Calculated properties

1. HfNi5 (space group P6/mmm): r2SCAN total spin magnetization with SOC 1.66 μB per formula unit